Calculated properties

Within PET-OMat-S (machine-learned potential), Mg2HgTe3 [I-4m2] is found to have a cell volume V of 423.3 Å³ and a number of atoms in the cell of 12.

Within r2SCAN+rVV10, MgC2 [P42/mnm] is found to have a cell volume V of 75.51 Å³ and a number of formula units Z of 2.

Within DFT (r2SCAN), Pd3Sb [Fm-3m] is found to have a cell volume V of 260.2 Å³ and a number of formula units Z of 4.

Bi2Si2O7 [C2/m] was studied in hybrid DFT (HSE06), where its cell volume V equals 306.4 Å³, its number of atoms in the cell equals 22 and its volume per atom equals 13.93 Å³.

Within DFT (PBEsol), La3ZnCd [Cmcm] is found to have a cell volume V (Z = 4) of 559.8 Å³ and a volume per atom of 27.99 Å³.

Mo2CrSi6 [I4/mmm] was studied in DFT (r2SCAN), where its cell volume V equals 230.8 Å³ and its number of atoms in the cell equals 18.

CuTaF6 [I4/m] was studied in DFT (r2SCAN), where its cell volume V equals 258.2 Å³, its number of atoms in the cell equals 16 and its volume per atom equals 16.14 Å³.

Within DFT (r2SCAN), Ti2Ag [I4/mmm] is found to have a cell volume V of 102.4 Å³ and a number of atoms in the cell of 6.

Within r2SCAN+rVV10, NaGeSbTe3 [P3m1] is found to have a cell volume V of 177.7 Å³ and a number of formula units Z of 1.

Au [Fm-3m] was studied in BEEF-vdW, where its cell volume V (4 atoms) equals 74.68 Å³.

Within rSCAN, Ti2IrGe5 [C222] is found to have a cell volume V of 249.0 Å³ and a number of formula units Z of 2.

MnFeCoNi [P3m1] was studied in DFT (PBEsol), where its cell volume V (Z = 1) equals 40.64 Å³.

Within DFT (r2SCAN), β-B2O3 [Cmc21] is found to have a cell volume V of 149.0 Å³ and a number of formula units Z of 4.

Within DFT (r2SCAN), tetragonal SrSnO3 [I4/mcm] is found to have a cell volume V of 265.0 Å³ and a number of atoms in the cell of 20.

Within DFT (PBEsol), AgAlPt2F12 [P-1] is found to have a cell volume V (16 atoms) of 212.3 Å³ and a volume per atom of 13.27 Å³.

VSeS [Imma] was studied in DFT (r2SCAN), where its cell volume V (Z = 8) equals 465.6 Å³ and its volume per atom equals 19.40 Å³.

Within DFT (r2SCAN), RhAl2 [Fd-3m] is found to have a cell volume V of 1428 Å³ and a number of atoms in the cell of 96.

Cd2Hg4SeS5 [P1] was studied in SOGGA11, where its cell volume V equals 349.1 Å³ and its number of atoms in the cell equals 12.

CrAg3Te4 [P-43m] was studied in DFT (PBEsol), where its cell volume V (Z = 1) equals 252.9 Å³.

Within DFT (PBEsol), Zn3STe2 [I-4m2] is found to have a cell volume V of 298.0 Å³ and a number of formula units Z of 2.

Sr3Y8AgF32 [Cm] was studied in r2SCAN0, where its cell volume V (Z = 2) equals 1144 Å³.

Within r2SCAN+rVV10, ScPt2Si [Cmcm] is found to have a cell volume V of 251.8 Å³ and a number of atoms in the cell of 16.

Within r2SCAN+rVV10, Ca3PdGe3 [C2/m] is found to have a cell volume V (28 atoms) of 624.7 Å³ and a volume per atom of 22.31 Å³.

In2Au2Sn [P3m1] was studied in MS0, where its cell volume V (5 atoms) equals 118.2 Å³.

Within DFT (PBEsol), Ti3Pt3Ge2Si [C2221] is found to have a cell volume V (Z = 4) of 620.2 Å³.

Within sX-LDA, CaLaRhNi [Amm2] is found to have a cell volume V of 172.3 Å³ and a number of atoms in the cell of 8.

Rb2K2Zn2SiGe [Cm] was studied in DFT (r2SCAN), where its cell volume V equals 522.5 Å³, its number of atoms in the cell equals 16 and its volume per atom equals 32.66 Å³.

AlCu [P4/mmm] was studied in EAM (force field), where its cell volume V (6 atoms) equals 86.57 Å³.

ScGaCo2 [I4/mmm] was studied in DFT (r2SCAN), where its cell volume V equals 103.0 Å³, its number of formula units Z equals 2 and its volume per atom equals 12.87 Å³.

Ir2AuCu21 [P2/m] was studied in DFT (r2SCAN), where its cell volume V (24 atoms) equals 288.6 Å³ and its volume per atom equals 12.03 Å³.

RbKFe2Se4 [C2] was studied in DFT (r2SCAN), where its cell volume V equals 468.2 Å³, its number of formula units Z equals 2 and its volume per atom equals 29.26 Å³.

Mg3VNi4 [R-3m] was studied in DFT (PBEsol), where its cell volume V (hexagonal axes) equals 314.3 Å³ and its number of formula units Z equals 3.